Simulation summary

As2Te5 in Fdd2 by r2SCAN+rVV10 -> unit cell volume (56 atoms) 2034 Å³
Sc₂GeTiO₇ in Cm by MACE-MPA-0 (machine-learned potential) -> unit cell volume 290.2 Å³, number of formula units Z 2
CoNi5 in Cmmm by MEAM (force field) -> unit cell volume 131.6 Å³, number of formula units Z 2, volume per atom 10.97 Å³
NbWMo2Si8 in I-4m2 by PBE -> unit cell volume 334.1 Å³, number of formula units Z 2